{"compound": "TaWTi2Si4", "space_group": "Pmm2, No. 25", "method": "SevenNet-l3i5 (machine-learned potential)", "lowest ω_opt(Γ) (< 0 if imaginary) [cm-1]": 66.49}
{"compound": "In2AlBAs4", "space_group": "Amm2, No. 38", "system": "at 4 GPa", "method": "PET-OMAD-S (machine-learned potential)", "lowest ω_opt(Γ) (< 0 if imaginary) [cm-1]": 28.39}
{"compound": "ordered Cd0.6Mg0.4Te", "space_group": "R3m, No. 160", "method": "r2SCAN", "lowest ω_opt(Γ) (< 0 if imaginary) [cm-1]": 22.18, "average κ_L at room temperature [W/(m·K)]": 5.284, "κ_lat ⊥ c at room temperature [W/(m·K)]": 6.003, "direction-averaged lattice contribution to the thermal conductivity at room temperature with every element isotopically pure [W/(m·K)]": 5.405}
{"compound": "V2MoCr", "space_group": "Fm-3m", "system": "+1.5% uniaxial strain along [110]", "method": "MACE-MPA-0 (machine-learned potential)", "lowest ω_opt(Γ) (< 0 if imaginary) [cm-1]": 240.8}
{"compound": "B20 RuGe", "system": "+0.5% uniaxial strain along [110]", "method": "PBEsol", "lowest ω_opt(Γ) (< 0 if imaginary) [cm-1]": 117.1}
{"compound": "Au2In3Ag", "space_group": "R3m, No. 160", "method": "PBEsol", "lowest ω_opt(Γ) (< 0 if imaginary) [cm-1]": 30.92, "ρ_ph(300 K) in the ab plane [μΩ cm]": 7.541, "c-axis resistivity due to electron-phonon scattering at room temperature [μΩ cm]": 9.764, "electron-phonon coupling constant λ": 0.369, "300 K electron mean free path [nm]": 15.03}
{"compound": "Zr2Mg", "space_group": "I4/mmm, No. 139", "system": "on the lattice of Zr2Cd", "method": "PET-OMAD-S (machine-learned potential)", "lowest ω_opt(Γ) (< 0 if imaginary) [cm-1]": 119.7}
{"compound": "Ca3CuN2O", "space_group": "P4/mmm, No. 123", "method": "HSE12s", "lowest ω_opt(Γ) (< 0 if imaginary) [cm-1]": 137.0}
{"compound": "CaSrGaSi", "space_group": "Amm2, No. 38", "method": "PBEsol", "lowest ω_opt(Γ) (< 0 if imaginary) [cm-1]": 112.2, "electron-phonon coupling constant λ": 0.228, "300 K electron mean free path [nm]": 7.265}
{"compound": "In2GaPAs2", "space_group": "P3m1, No. 156", "method": "PET-OMat-S (machine-learned potential)", "lowest ω_opt(Γ) (< 0 if imaginary) [cm-1]": 40.94, "average κ_L at room temperature [W/(m·K)]": 16.72, "κ_lat ⊥ c at room temperature [W/(m·K)]": 17.30, "phonon thermal conductivity along the c-axis at room temperature [W/(m·K)]": 15.56, "direction-averaged lattice contribution to the thermal conductivity at room temperature with every element isotopically pure [W/(m·K)]": 16.81}
{"compound": "SrPtSn2Si", "space_group": "I4mm, No. 107", "method": "HSE06", "lowest ω_opt(Γ) (< 0 if imaginary) [cm-1]": 86.46}
{"compound": "L12 TiPd3", "system": "+2.4% biaxial strain in the (111) plane, other dimensions held", "method": "r2SCAN", "lowest ω_opt(Γ) (< 0 if imaginary) [cm-1]": 104.9}
{"compound": "AuNiO2", "space_group": "P63/mmc", "method": "HSE06", "lowest ω_opt(Γ) (< 0 if imaginary) [cm-1]": -753.7}
{"compound": "Rb2TlKH4", "space_group": "Cmmm, No. 65", "method": "PET-OMAD-S (machine-learned potential)", "lowest ω_opt(Γ) (< 0 if imaginary) [cm-1]": -216.2}
{"compound": "Ag2CuIn", "space_group": "P4/mmm, No. 123", "method": "HSE03", "lowest ω_opt(Γ) (< 0 if imaginary) [cm-1]": 82.07}
{"compound": "InGeS3", "space_group": "C2/m, No. 12", "system": "-3% biaxial strain in the (001) plane, other dimensions held", "method": "rVV10", "lowest ω_opt(Γ) (< 0 if imaginary) [cm-1]": 25.49}
{"compound": "C11b Cr2Al", "system": "+0.8% biaxial strain in the (110) plane", "method": "HISS", "lowest ω_opt(Γ) (< 0 if imaginary) [cm-1]": 267.5}
{"compound": "MgTiCuIn", "space_group": "P4mm, No. 99", "method": "PBEsol", "lowest ω_opt(Γ) (< 0 if imaginary) [cm-1]": 95.62}
{"compound": "Al2GaB2P5", "space_group": "Cm, No. 8", "system": "+1.5% uniaxial strain along [010]", "method": "PBEsol", "lowest ω_opt(Γ) (< 0 if imaginary) [cm-1]": 99.43}
{"compound": "Co2FePd", "space_group": "P4/nmm, No. 129", "method": "PBEsol", "lowest ω_opt(Γ) (< 0 if imaginary) [cm-1]": 94.14}
{"compound": "Mo6B3C", "space_group": "Amm2", "system": "-1.5% biaxial strain in the (001) plane", "method": "SevenNet-0 (machine-learned potential)", "lowest ω_opt(Γ) (< 0 if imaginary) [cm-1]": -66.52}
{"compound": "chalcopyrite AgGaTe2", "method": "r2SCAN", "lowest ω_opt(Γ) (< 0 if imaginary) [cm-1]": 30.31}
{"compound": "GeRu2O6", "space_group": "P-31m, No. 162", "system": "on the lattice of PbRu2O6", "method": "HSE06", "lowest ω_opt(Γ) (< 0 if imaginary) [cm-1]": -271.4}
{"compound": "AgGaSe2", "space_group": "P-4m2", "system": "+2.4% uniaxial strain along [110]", "method": "PBEsol", "lowest ω_opt(Γ) (< 0 if imaginary) [cm-1]": 39.53, "average κ_L at room temperature [W/(m·K)]": 1.832, "κ_lat ⊥ c at room temperature [W/(m·K)]": 2.060, "phonon thermal conductivity along the c-axis at room temperature [W/(m·K)]": 1.375, "direction-averaged lattice contribution to the thermal conductivity at room temperature with every element isotopically pure [W/(m·K)]": 1.841, "experiment": "unstrained AgGaSe2 (I-42d): thermal conductivity 1.1 W/(m K) (single crystal, in the basal plane), thermal conductivity 1 W/(m K) (single crystal, along c); unstrained AgGaSe2 (chalcopyrite, I-42d): thermal conductivity 0.011 W/(cm K) (single crystal)"}